First-principles data

crystal, space group, functional, result
MgSiSb2, "Pna21, orthorhombic", PBE+D3(BJ), cell volume V (16 atoms) 484.8 Å³
SnBr2, "P-3m1, trigonal", r2SCAN+rVV10, cell volume V (Z = 1) 101.4 Å³
RaAl2O(BO3)2, "R32, rhombohedral", DFT-r2SCAN, cell volume V (hexagonal axes) 551.2 Å³; number of formula units Z 3
Y2Ni5Cu5, Pmmm, DFT-PBE, cell volume V (12 atoms) 170.4 Å³
Ga3Al2As2Sb3, I-4m2, DFT-r2SCAN, cell volume V 529.8 Å³; number of formula units Z 2; volume per atom 26.49 Å³
K2CaCdBiSb, "I212121, orthorhombic", DFT-r2SCAN, cell volume V 854.9 Å³; number of formula units Z 4; volume per atom 35.62 Å³
Sc6GaN7, "Immm, orthorhombic", SevenNet-l3i5 (machine-learned potential), cell volume V (28 atoms) 317.0 Å³
PtInSn, "Pmmn, orthorhombic", PET-OMat-S (machine-learned potential), cell volume V 274.3 Å³; number of formula units Z 4; volume per atom 22.86 Å³
Y3GeN2, "C2/m, monoclinic", r2SCAN+D4, cell volume V (Z = 4) 422.6 Å³
Ti2Co3NiAl10, "Amm2, orthorhombic", MACE-MPA-0 (machine-learned potential), cell volume V 441.2 Å³; number of atoms in the cell 32; volume per atom 13.79 Å³
NiPt8, "I4/mmm, tetragonal", DFT-r2SCAN, cell volume V (18 atoms) 268.6 Å³
Hg2Ge2AsP3, "C2, monoclinic", DFT-r2SCAN, cell volume V 369.6 Å³; number of atoms in the cell 16